First-principles data

Calculations on Ag₃Ti₃CrO₈ (R3̄m, No. 166) with PBE+U yield a volume of the unit cell (hexagonal axes, 45 atoms) of 661.0 Å³.
With GFN1-xTB (tight binding), we obtain for ordered WS₁.₇₅Se₀.₂₅ (Cm, No. 8) (remark: doubtful: it relaxed to a cell whose proportions differ from the given one's by over 8%) a unit cell volume (24 atoms) of 414.3 Å³.
With rigid-ion Morse (force field), we obtain for ordered Mg₀.₅Zn₀.₅O (Ama2, No. 40) a conventional cell volume of 396.1 Å³ and a number of atoms in the cell of 32.
Calculations on T′-La₂CuO₄ with PBE yield a conventional cell volume (14 atoms) of 205.0 Å³.
With PBEsol, we obtain for rock-salt InSb (Fm-3m) a conventional cell volume of 220.1 Å³ and a number of formula units Z of 4.
With r2SCAN, we obtain for YTh₂O₂Se₃ (I4/mmm, No. 139) a volume of the unit cell of 350.4 Å³, a number of formula units Z of 2 and a volume per atom of 21.90 Å³.
With PBE, we obtain for Cr2MoO6 (P312) a volume of the unit cell (9 atoms) of 91.62 Å³.
With HSE06, we obtain for CoNiZnGe (I4̄m2, No. 119) a unit cell volume (Z = 2) of 93.04 Å³.
Calculations on TiS (P6₃/mmc, No. 194) with rSCAN yield a cell volume of 59.10 Å³, a number of atoms in the cell of 4 and a volume per atom of 14.77 Å³.
Calculations on GaBi (Fm3̄m, No. 225) with PBEsol yield a volume of the unit cell (8 atoms) of 204.0 Å³ and a volume per atom of 25.49 Å³.
With r2SCAN, we obtain for PtTi₃N₂ (P6₃/mmc, No. 194) a unit cell volume of 139.7 Å³ and a number of atoms in the cell of 12.
With PET-OMat-S (machine-learned potential), we obtain for Ti₂CN (R3̄m, No. 166) a volume of the conventional unit cell (hexagonal axes) of 118.8 Å³, a number of formula units Z of 3 and a volume per atom of 9.904 Å³.
With r2SCAN, we obtain for InGaAlSb₃ (I4mm, No. 107) a unit cell volume of 326.3 Å³, a number of formula units Z of 2 and a volume per atom of 27.20 Å³.
Calculations on Au₂SiSe₃ (Cc, No. 9) with HSE06 yield a unit cell volume (Z = 4) of 621.4 Å³.
With r²SCAN+U+rVV10, we obtain for Cr₂OCl₄ (C2/m, No. 12) a unit-cell volume (14 atoms) of 270.6 Å³.
With r2SCAN, we obtain for ScAlSi (Cmcm, No. 63) a conventional cell volume (Z = 4) of 206.2 Å³.
Calculations on Mg₁₃GeTe₇Se₇ (R3, No. 146) with HSEsol yield a unit cell volume (hexagonal axes, Z = 3) of 2476 Å³.
With PBEsol, we obtain for CoFe7B4 (Amm2) a volume of the conventional unit cell of 205.9 Å³ and a number of formula units Z of 2.
Calculations on CsBa₂Cr₂F₁₁ (I4/mmm, No. 139) with r²SCAN+U yield a conventional cell volume of 551.4 Å³ and a number of formula units Z of 2.
Calculations on MgNiGa (Imma, No. 74) with r2SCAN yield a unit-cell volume of 172.8 Å³ and a number of formula units Z of 4.
Calculations on CdO (Fm3̄m, No. 225) with LDA yield a unit cell volume of 99.08 Å³ and a number of atoms in the cell of 8.
Calculations on Ac₃Zn₈ (Immm, No. 71) with r2SCAN yield a volume of the conventional unit cell of 514.8 Å³ and a number of atoms in the cell of 22.
Calculations on In3Ga2PAs4 (Imm2) with PET-OMat-S (machine-learned potential) yield a unit-cell volume of 531.8 Å³ and a number of formula units Z of 2.
With r2SCAN, we obtain for rhombohedral perovskite LaCuO₃ a conventional cell volume (hexagonal axes, 30 atoms) of 343.5 Å³.